Calculated properties

Mg<sub>3</sub>Ag<sub>4</sub>Ga<sub>2</sub> [C2/m] / r²SCAN (remark: metallic, and in good metals electrons carry most of the heat) / Pugh's ductility index (B/G) 3.30 / longitudinal elastic wave velocity (v<sub>l</sub>) 3.89 km s⁻¹ / S-wave velocity V<sub>S</sub> 1.81 km s⁻¹ / v<sub>m</sub> 2.04 km s⁻¹ / Debye temp. 232 K / minimum phonon thermal conductivity 0.61 W m-1 K-1
Cu<sub>2</sub>AuF<sub>6</sub> [P-1] / r²SCAN / Pugh's ductility index (B/G) 4.32 / longitudinal elastic wave velocity (v<sub>l</sub>) 2.57 km s⁻¹ / S-wave velocity V<sub>S</sub> 1.08 km s⁻¹ / v<sub>m</sub> 1.22 km s⁻¹ / Debye temp. 153 K / minimum phonon thermal conductivity 0.46 W m-1 K-1
MgCu4Ge [F-43m] / r²SCAN (remark: metallic, and in good metals electrons carry most of the heat) / Pugh's ductility index (B/G) 2.15 / longitudinal elastic wave velocity (v<sub>l</sub>) 5.14 km s⁻¹ / S-wave velocity V<sub>S</sub> 2.75 km s⁻¹ / v<sub>m</sub> 3.07 km s⁻¹ / Debye temp. 384 K / minimum phonon thermal conductivity 1.0 W m-1 K-1
BaCrN<sub>3</sub> [P2<sub>1</sub>/m] / r²SCAN (remark: metallic, and in good metals electrons carry most of the heat) / Pugh's ductility index (B/G) 1.87 / longitudinal elastic wave velocity (v<sub>l</sub>) 5.43 km s⁻¹ / S-wave velocity V<sub>S</sub> 3.03 km s⁻¹ / v<sub>m</sub> 3.37 km s⁻¹ / Debye temp. 407 K / minimum phonon thermal conductivity 1.1 W m-1 K-1
Au<sub>2</sub>Sb [C2/m] / r²SCAN (remark: metallic, and in good metals electrons carry most of the heat) / Pugh's ductility index (B/G) 5.12 / longitudinal elastic wave velocity (v<sub>l</sub>) 3.03 km s⁻¹ / S-wave velocity V<sub>S</sub> 1.19 km s⁻¹ / v<sub>m</sub> 1.35 km s⁻¹ / Debye temp. 144 K / minimum phonon thermal conductivity 0.38 W m-1 K-1
MgCrB<sub>4</sub> [I-4m2] / r²SCAN (remark: metallic, and in good metals electrons carry most of the heat) / Pugh's ductility index (B/G) 1.01 / longitudinal elastic wave velocity (v<sub>l</sub>) 10.7 km s⁻¹ / S-wave velocity V<sub>S</sub> 7.00 km s⁻¹ / v<sub>m</sub> 7.68 km s⁻¹ / Debye temp. 1131 K / minimum phonon thermal conductivity 3.4 W m-1 K-1
PrPdAl [P-62m] / r²SCAN (remark: metallic, and in good metals electrons carry most of the heat) / Pugh's ductility index (B/G) 2.56 / longitudinal elastic wave velocity (v<sub>l</sub>) 4.36 km s⁻¹ / S-wave velocity V<sub>S</sub> 2.21 km s⁻¹ / v<sub>m</sub> 2.48 km s⁻¹ / Debye temp. 265 K / minimum phonon thermal conductivity 0.63 W m-1 K-1
La<sub>5</sub>Ag<sub>4</sub>Al [P4/mmm] / r²SCAN (remark: metallic, and in good metals electrons carry most of the heat) / Pugh's ductility index (B/G) 2.67 / longitudinal elastic wave velocity (v<sub>l</sub>) 3.42 km s⁻¹ / S-wave velocity V<sub>S</sub> 1.71 km s⁻¹ / v<sub>m</sub> 1.92 km s⁻¹ / Debye temp. 189 K / minimum phonon thermal conductivity 0.42 W m-1 K-1
CrTa<sub>2</sub>Se<sub>4</sub> [C2/m] / r²SCAN (remark: metallic, and in good metals electrons carry most of the heat) / Pugh's ductility index (B/G) 1.77 / longitudinal elastic wave velocity (v<sub>l</sub>) 4.07 km s⁻¹ / S-wave velocity V<sub>S</sub> 2.31 km s⁻¹ / v<sub>m</sub> 2.57 km s⁻¹ / Debye temp. 283 K / minimum phonon thermal conductivity 0.66 W m-1 K-1
Au<sub>2</sub>(Se<sub>2</sub>O<sub>5</sub>)(SeO<sub>3</sub>)<sub>2</sub> [C2/c] / r²SCAN / Pugh's ductility index (B/G) 2.42 / longitudinal elastic wave velocity (v<sub>l</sub>) 2.71 km s⁻¹ / S-wave velocity V<sub>S</sub> 1.40 km s⁻¹ / v<sub>m</sub> 1.57 km s⁻¹ / Debye temp. 188 K / minimum phonon thermal conductivity 0.50 W m-1 K-1
Rh2Cu2Zn3 [R-3m] / r²SCAN (remark: metallic, and in good metals electrons carry most of the heat) / Pugh's ductility index (B/G) 3.58 / longitudinal elastic wave velocity (v<sub>l</sub>) 4.85 km s⁻¹ / S-wave velocity V<sub>S</sub> 2.19 km s⁻¹ / v<sub>m</sub> 2.47 km s⁻¹ / Debye temp. 313 K / minimum phonon thermal conductivity 0.93 W m-1 K-1
Nb<sub>2</sub>In<sub>5</sub> [P4/mbm] / r²SCAN (remark: metallic, and in good metals electrons carry most of the heat) / Pugh's ductility index (B/G) 1.62 / longitudinal elastic wave velocity (v<sub>l</sub>) 4.68 km s⁻¹ / S-wave velocity V<sub>S</sub> 2.73 km s⁻¹ / v<sub>m</sub> 3.02 km s⁻¹ / Debye temp. 323 K / minimum phonon thermal conductivity 0.73 W m-1 K-1
La<sub>4</sub>As<sub>3</sub>Te [Pmmm] / r²SCAN+rVV10 (remark: metallic, and in good metals electrons carry most of the heat) / Pugh's ductility index (B/G) 1.70 / longitudinal elastic wave velocity (v<sub>l</sub>) 4.48 km s⁻¹ / S-wave velocity V<sub>S</sub> 2.57 km s⁻¹ / v<sub>m</sub> 2.86 km s⁻¹ / Debye temp. 272 K / minimum phonon thermal conductivity 0.55 W m-1 K-1
BiSn<sub>2</sub>Te<sub>3</sub> [Immm] / r²SCAN+rVV10 (remark: metallic, and in good metals electrons carry most of the heat) / Pugh's ductility index (B/G) 3.46 / longitudinal elastic wave velocity (v<sub>l</sub>) 3.05 km s⁻¹ / S-wave velocity V<sub>S</sub> 1.39 km s⁻¹ / v<sub>m</sub> 1.57 km s⁻¹ / Debye temp. 147 K / minimum phonon thermal conductivity 0.32 W m-1 K-1
C<sub>6</sub>H<sub>4</sub>N<sub>3</sub>Cl [P-1] / r²SCAN+rVV10 / Pugh's ductility index (B/G) 1.71 / longitudinal elastic wave velocity (v<sub>l</sub>) 3.95 km s⁻¹ / S-wave velocity V<sub>S</sub> 2.26 km s⁻¹ / v<sub>m</sub> 2.51 km s⁻¹ / Debye temp. 345 K / minimum phonon thermal conductivity 1.0 W m-1 K-1
La<sub>2</sub>Mn<sub>2</sub>O<sub>7</sub> [Fd-3m] / r²SCAN+U / Pugh's ductility index (B/G) 1.92 / longitudinal elastic wave velocity (v<sub>l</sub>) 7.01 km s⁻¹ / S-wave velocity V<sub>S</sub> 3.89 km s⁻¹ / v<sub>m</sub> 4.33 km s⁻¹ / Debye temp. 558 K / minimum phonon thermal conductivity 1.5 W m-1 K-1